{"formula": "HfIr₅Ga₂", "sg": "P4/mmm, tetragonal", "xc": "DFT (r2SCAN)", "net magnetisation per formula unit [Bohr magnetons]": 0.00}
{"formula": "Zn₃MoO₄", "sg": "P4₂/mmc, tetragonal", "xc": "r²SCAN+U", "magnetic moment [μB per formula unit]": 0.00}